Calculated properties

crystal	theory	remark	result
HfO2(110) (Pca21)/SnSe(111) (Cmcm) heterojunction	r2SCAN+rVV10 with HSE06 band edges	-	ΔEv (HfO2 relative to SnSe) -3.62 eV; ΔEc (HfO2 relative to SnSe) 1.93 eV
SrS(100) (Fm-3m)/ZrS3(001) (P21/m) heterojunction	r2SCAN+rVV10 with HSE06 band edges	-	ΔEv (SrS relative to ZrS3) 1.10 eV; ΔEc (SrS relative to ZrS3) 2.55 eV
CuGaTe2(110) (I-42d)/FeSi(110) (P213) heterojunction	r2SCAN+rVV10 with HSE06 band edges	-	ΔEv (CuGaTe2 relative to FeSi) 0.0630 eV; ΔEc (CuGaTe2 relative to FeSi) -0.193 eV
Pnma La2TiO5(100) on Fm-3m NaCl(100)	r2SCAN+rVV10 with HSE06 band edges	-	ΔEv (La2TiO5 relative to NaCl) 1.40 eV; ΔEc (La2TiO5 relative to NaCl) -0.188 eV
SnO(001) (P4/nmm)/Bi2TeO5(100) (Aem2) heterojunction	r2SCAN+rVV10 with HSE06 band edges	-	ΔEv (SnO relative to Bi2TeO5) 2.18 eV; ΔEc (SnO relative to Bi2TeO5) -0.666 eV
Sr3P4(010) (Fdd2)/BaMg2P2(0001) (P-3m1) heterojunction	r2SCAN+rVV10 with HSE06 band edges	-	ΔEv (Sr3P4 relative to BaMg2P2) 0.186 eV; ΔEc (Sr3P4 relative to BaMg2P2) -0.0701 eV
Mg2Ge(110) (Fm-3m)/ScPdSb(110) (F-43m) heterojunction	r2SCAN+rVV10 with HSE06 band edges	-	ΔEv (Mg2Ge relative to ScPdSb) -0.53 eV; ΔEc (Mg2Ge relative to ScPdSb) -0.51 eV
CdS(110) (F-43m)/PbTiO3(100) (P4mm) heterojunction	r2SCAN+rVV10 with HSE06 band edges	-	ΔEv (CdS relative to PbTiO3) 0.64 eV; ΔEc (CdS relative to PbTiO3) -0.11 eV
Ge2Sb2Te5(0001) (P-3m1)/CaMg2N2(0001) (P-3m1) heterojunction	r2SCAN+rVV10 with HSE06 band edges	-	ΔEv (Ge2Sb2Te5 relative to CaMg2N2) 0.14 eV; ΔEc (Ge2Sb2Te5 relative to CaMg2N2) -2.83 eV
MgO(100) (Fm-3m)/In2Si2O7(010) (C2/m) heterojunction	r2SCAN+rVV10 with HSE06 band edges	-	ΔEv (MgO relative to In2Si2O7) 0.87 eV; ΔEc (MgO relative to In2Si2O7) 2.78 eV
MgCN2(01-12) (R-3m)/CaMoO4(101) (I41/a) heterojunction	r2SCAN+rVV10 with HSE06 band edges	-	ΔEv (MgCN2 relative to CaMoO4) 1.10 eV; ΔEc (MgCN2 relative to CaMoO4) 1.30 eV
KF(100) (Fm-3m)/LaAlO3(110) (Pm-3m) heterojunction, fit 2	r2SCAN+rVV10 with HSE06 band edges	-	ΔEv (KF relative to LaAlO3) -2.30 eV; ΔEc (KF relative to LaAlO3) 1.23 eV
MgGeP2(100) (I-42d)/ZnSiAs2(100) (I-42d) heterojunction, fit 3	r2SCAN+rVV10 with HSE06 band edges	not checked against measurements	ΔEv (MgGeP2 relative to ZnSiAs2) -0.70 eV; ΔEc (MgGeP2 relative to ZnSiAs2) -0.31 eV
SrMg2As2(0001) (P-3m1)/BaS(100) (Fm-3m) heterojunction	r2SCAN+rVV10 with HSE06 band edges	-	ΔEv (SrMg2As2 relative to BaS) 1.68 eV; ΔEc (SrMg2As2 relative to BaS) 0.48 eV
MoS2(0001) (R3m)/SrBi2Ta2O9(110) (Cmc21) heterojunction	r2SCAN+rVV10 with HSE06 band edges	-	ΔEv (MoS2 relative to SrBi2Ta2O9) 1.32 eV; ΔEc (MoS2 relative to SrBi2Ta2O9) -1.01 eV
RbTbSe2(0001) (R-3m)/SrO(100) (Fm-3m) heterojunction	r2SCAN+rVV10 with HSE06 band edges	4f levels left out	ΔEv (RbTbSe2 relative to SrO) 2.50 eV; ΔEc (RbTbSe2 relative to SrO) 0.269 eV